Calculated properties

r2SCAN gives Ti2CaBa3O8 in P-3m1, #164 a mean Bader effective charge Q_B of Ba of 1.59 e, a mean Bader effective charge Q_B of Ca of 1.57 e, a mean Bader effective charge Q_B of Ti of 2.17 e and a mean Bader effective charge Q_B of O of -1.33 e.
r2SCAN gives Mg3Y4 in I4/mmm, #139 a Re ε_r at 633 nm wavelength of -1.5 and an imaginary relative permittivity (2nk) at 633 nm of 17.
r2SCAN predicts that W3Ge4 in I4/mmm, #139 has a net spin moment of 0.00 μB per atom.
r2SCAN gives antifluorite rubidium sulfide in Fm-3m, #225 a ΔE_f of -1.21 eV atom⁻¹. In experiments on it, the formation enthalpy is -83.2 kcal/mol (298 K).
r2SCAN predicts that CaHgO2 in R-3m (+4.5% uniaxial strain along [11-20], other dimensions held) has a computed energy gap of 2.56 eV.
HSE06 predicts that the point defect N(S) in Ga2SiS in I-42d, #122 has a (0/-1) acceptor level above the valence band of 0.04 eV and a (0/-1) acceptor level below the conduction band of 2.07 eV.
r2SCAN gives a (10-11)-oriented surface of In2Pd4YSr in P-6m2, #187 (terminated by Pd over Pd and, on the other side, terminated by In over Pd) an average surface energy of the two slab faces of 1.13 J/m^2 and a mean surface stress (f_xx + f_yy)/2 (tension positive) of 0.7 N/m.
r²SCAN+rVV10 gives P63/mmc RhTe(10-10) on F-43m CdTe(110) (remark: this method failed a lab check: work of separation) an ideal work of separation (W_sep) of 0.23 J/m^2.
r²SCAN+rVV10 gives scandium(III) telluride in R-3m, #166 an electric field gradient V_zz at Sc of 0.44 ×10²¹ V/m², a Sc quadrupolar asymmetry parameter η_Q of 0.00, an absolute value of eQV_zz/h at the scandium nucleus of 2.34 MHz and a max. NQR freq. (Sc) of 0.501 MHz.
r2SCAN gives Br(i) diffusion in HZO in Pc, #7 (ordered ferroelectric, q=+1) an E_mig along [0 0 1] of 1.18 eV, an upper limit on E_mig for (0 1 0) in-plane diffusion of 1.88 eV and an upper limit on E_mig for 3D diffusion of 2.84 eV.
r²SCAN+U predicts that Ti2CrFe2O8 in Pc, #7 has a computed smallest direct band-gap energy E_g,dir of 1.37 eV.
r2SCAN gives MoSr3N4 in C2/c, #15 a ΔE_f of -1.12 eV atom⁻¹.
PBEsol predicts that WNb2CN2 in Amm2, #38 (remark: without LO-TO splitting) has a maximum zone-center phonon frequency (no LO-TO splitting) of 636 cm⁻¹.
r2SCAN gives Ca4Al6O12Te in I-43m (remark: signs depend on the cell's orientation) a second-harmonic generation coefficient d14 of -0.79 pm/V.
r2SCAN gives UAl2O6 in C2/m, #12 an electron band mass of 7.50 m_e.
HSE06 predicts that barium telluride in P6_3/mmc, #194 (remark: doubtful: it includes the strain energy of another functional's geometry) has a ΔE_f of -1.98 eV atom⁻¹. Experimentally, BaTe (Fm-3m) has a formation enthalpy of -269.6 kJ/mol.